Simulation summary

Calculations on Sc4C7 in P21/c with r²SCAN yield an interband ε2 (0.5 eV) of 1.0, an interband ε2 (0.75 eV) of 6.0, an interband ε2 (1 eV) of 5.7, an interband ε2 (1.25 eV) of 7.9, an interband ε2 (1.5 eV) of 10 and an interband ε2 (2 eV) of 16.

With MACE-MPA-0 (machine-learned potential), we obtain for Ga4Al2As3Sb3 in P3m1 (remark: without LO-TO splitting) a top optical phonon of 303 cm-1.

With rMS-RPBEl, we obtain for the (10-10) surface of Ca3IrAl3Si2 in P-62m (5.9 Å film) a density of states within about 0.2 eV of the Fermi level of 1.161 states/eV per atom.

With r²SCAN+rVV10, we obtain for CsTi5Te8 in C2/m a bulk over shear modulus of 1.58, a longitudinal sound speed of 3.59 km/s, a transverse sound speed of 2.10 km/s, a mean sound speed of 2.33 km/s, a Debye temperature of 230 K and a minimum lattice thermal conductivity of 0.48 W/(m K).

With PET-OMat-S (machine-learned potential), we obtain for DyCu2Ga2 in I4/mmm a bulk modulus of 91 GPa.

Calculations on the Zn2PtO4 (001) surface in P21/m with r²SCAN yield a surface energy of 1.31 J/m2.

With GGA-PBEsol, we obtain for the VWGe4 (110) surface in C2/m (6.1 Å thick) a work function of 4.73 eV.

With r²SCAN with HSE06 band edges, we obtain for an O_i center in BaSi2O5 in C2/c a transition level below conduction band (+2/+1) of 6.35 eV, a transition level above valence band (+1/0) of 1.39 eV, a transition level below conduction band (+1/0) of 5.18 eV, a transition level above valence band (0/-1) of 2.99 eV and a transition level below conduction band (0/-1) of 3.58 eV.

With r²SCAN, we obtain for NbW5 in Cmmm a unscreened plasma energy of free electrons of 6.98 eV, a least unscreened plasma energy over polarisations of 6.76 eV, a lowest plasmon of 15.50 eV, a plasmonic quality −ε1/ε2 at 633 nm of 0.10, a sunlight absorbed by an opaque piece of 37 % and a daylight through a 10 nm film of 19 %.

Calculations on Cu2BeGeSe4 in I-42m with r²SCAN+rVV10 yield a work of adhesion to Ag(111) by r2SCAN+rVV10 of 1.29 J/m² and a wetting ratio with Ag(111) by r2SCAN+rVV10 of 0.55.

Calculations on Mg2OsH4 in Cmcm with G0W0 from HSE06 yield a least direct gap by G0W0 from HSE06 of 3.29 eV.

With optPBE-vdW, we obtain for NaCl-type SnSe (-3% strain applied along the [111] axis) a lowest optical phonon at the zone centre (negative if imaginary) of -42.31 cm⁻¹.

Calculations on BaCu2HfS4 in I222 with r²SCAN yield an energy above hull of 83 meV/atom, a cohesive energy of 4.84 eV/atom, a density of 4.93 g/cm³ and a formation energy with spin-orbit coupling of -1.340 eV/atom.

Calculations on Ni3C in R-3c (+2.4% biaxial strain in the (0001) plane) with MACE-MPA-0 (machine-learned potential) yield a lowest optical phonon at the zone centre (negative if imaginary) of 106.1 cm⁻¹.

Calculations on MgSnSe2 in P-3m1 with HSE yield a volume of 24.3 Å³/atom.

With r²SCAN, we obtain for Magnéli phase V7O13 a largest atomic moment of 1.21 μB, a magnetisation of 0.53 T, a size of the spin polarisation at Fermi level of 100 % and a lead of parallel spins over the best other order of 18 meV per magnetic atom.

Calculations on the Sc3AsSe2 (010) surface in Immm (Sc3AsSe2 termination above Sc3AsSe2) with r²SCAN yield a surface energy of 0.60 J/m2.

Calculations on Pr3Sn in Pm-3m with r²SCAN yield a bulk modulus of 47 GPa.

Calculations on rhombohedral rhodium trifluoride (0001) with a rhombohedral indium fluoride (0001) overlayer with r²SCAN+rVV10 with HSE06 band edges yield a valence offset (film less substrate) of -2.95 eV and a conduction offset (film less substrate) of 0.29 eV.

Calculations on a freestanding sheet of As in P-3m1 (2-layer stack) with HSE06+D3(BJ) yield a theoretical band gap of 1.52 eV. Experimentally, bulk As (amorphous) has a band gap of 1.18 eV (300 K).

Calculations on CuCo4FeSe8 in F-43m with r²SCAN yield a mean Bader charge (Cu) of 0.44 e, a mean Bader charge (Co) of 0.60 e, a mean Bader charge (Fe) of 0.95 e and a mean Bader charge (Se) of -0.47 e.

Calculations on Cr on W's site in 2H-WSe2 in P63/mmc with HSE yield an emission width at 300 K (electron capture at charge 0) of 0.23 eV.

With r²SCAN, we obtain for Ga2Al3O8 in C2/m a vibrational free energy (50 K) of 80 meV/atom, a vibrational free energy (100 K) of 80 meV/atom, a vibrational free energy (200 K) of 74 meV/atom, a vibrational free energy (298 K) of 63 meV/atom, a vibrational free energy (600 K) of -6 meV/atom and a vibrational free energy (1000 K) of -150 meV/atom.

With r²SCAN and r²SCAN+rVV10, we obtain for ZnInGaSe3S in P1 (remark: signs depend on the cell's orientation) a Pockels coefficient (r31) of 0.22 pm/V, a Pockels coefficient (r51) of -0.19 pm/V, a Pockels coefficient (r62) of -0.16 pm/V, a Pockels coefficient (r32) of -0.16 pm/V, a Pockels coefficient (r13) of -0.12 pm/V and a Pockels coefficient (r33) of 0.12 pm/V.